DFT results

CuZr2Si (space group P2_1/m) by r2SCAN → C46 -11.7 GPa
TiCrTe4 (space group P2/m) by r²SCAN+rVV10 → C46 0.1 GPa
La2OS2 (space group P2_1/c) by r2SCAN → C46 -1.9 GPa
Pt3PdMg2Si4 (space group P-4m2) by r2SCAN (remark: elastically unstable) → C11 133 GPa, C12 142 GPa, C13 144 GPa, C33 241 GPa, C44 17.7 GPa, C66 28.5 GPa
C18H15FO (space group Pc) by r²SCAN+rVV10 → C11 18.7 GPa, C12 9.7 GPa, C13 13.4 GPa, C22 20.0 GPa, C23 9.7 GPa, C33 16.0 GPa
C12H10CoKN10 (space group C2/c) by r²SCAN+rVV10 → C46 0.2 GPa
SnV2Ta (space group P4/mmm) by r2SCAN → C11 212 GPa, C12 104 GPa, C13 70.0 GPa, C33 237 GPa, C44 95.8 GPa, C66 80.6 GPa
MgCr6Ge6 (space group Amm2) by r2SCAN → C44 66.2 GPa, C55 84.8 GPa, C66 75.2 GPa
NiCo2O6 (space group C2/m) by r²SCAN+U+rVV10 → C11 111 GPa, C12 60.3 GPa, C13 102 GPa, C22 364 GPa, C23 58.4 GPa, C33 143 GPa
MgCoMnF6 (space group P-31c) by r²SCAN+U → C11 160 GPa, C12 80.1 GPa, C13 75.1 GPa, C33 105 GPa, C44 50.4 GPa, C15 4.1 GPa
ZnCu2Ca5 (space group I4/mcm) by r2SCAN → C11 49.9 GPa, C12 23.2 GPa, C13 23.1 GPa, C33 43.7 GPa, C44 16.8 GPa, C66 17.9 GPa
SnY2La (space group Cmcm) by r2SCAN → C44 26.1 GPa, C55 41.5 GPa, C66 25.3 GPa